Simulation summary

Compound & Symmetry & Method & Calculated band gap [eV] \\
\hline
HfNiS₄Zr & #8 & AM05+U & 0.17 \\